DFT results

ZrCrCo (Amm2) was studied in r²SCAN, where its states at the Fermi level equals 0.81 per eV per atom.
Within r²SCAN, SrAuGa₃ (Cmcm) is found to have an absorption of a small sphere in water (400 to 700 nm) of 17 μm²/μm³ and an absorption of a small sphere in water (700 to 1350 nm) of 4.8 μm²/μm³.
Within HSE, Li3BiO4 (P2/c) is found to have a computed band gap of 3.2 eV.
LaNiO3 (I4/mcm) was studied in HSE, where its computed gap of one spin equals 3.67 eV.
Within r²SCAN, ScTiRuIr (F-43m) is found to have an interband ε2 (3 eV) of 20 and an interband ε2 (5 eV) of 17.
Within HSE, Na2Rh2NpS6 (C2/m) is found to have a computed band gap of 2.0 eV.
Within r2SCAN + SOC, ZnN2H4Te (P21) is found to have a valence spin splitting of 6 meV, a valence spin splitting coefficient α of 0.07 eV Å, a conduction spin splitting of 16 meV and a conduction spin splitting coefficient α of 0.14 eV Å.
C₂₀H₂₆N₄O₆ (P1̄) was studied in r2SCAN+rVV10, where its electron density of states mass equals 7.1 m_e, its effective density of conduction states at 300 K equals 4.8e+20 per cm³, its distance to the next conduction band equals 0.94 eV, its hole mass equals 4.6 m_e, its hole density of states mass equals 8.9 m_e and its effective density of valence states at 300 K equals 6.7e+20 per cm³.
Sr₃TiMo₂O₉ (C2) was studied in r2SCAN+U, where its nearest neighbours (Ti–O) equals 1.92 Å, its nearest neighbours (Mo–O) equals 1.97 Å and its nearest neighbours (Sr–O) equals 2.76 Å.
Within r²SCAN, Zr₃PtNiAgAl₃ (P6̄2c) is found to have a density of 7.598 g/cm³, a mean distance to the nearest neighbour of 2.622 Å, a lattice constant a of 6.769 Å and a lattice constant c of 7.891 Å.
Within r²SCAN, a EuNi₅As₃(010) slab (Cmcm) (terminated by 2 Ni over Eu) is found to have a tensile surface stress averaged over directions of 0.9 N/m.
Within HSE, Y₃BiS₆ (P2₁/m) is found to have an electronic permittivity of 7.09, a refractive index of 2.66, a birefringence of 0.158, a reflectance below the gap of 0.206 and an electronic polarisability of 38.4 Å³ per formula unit.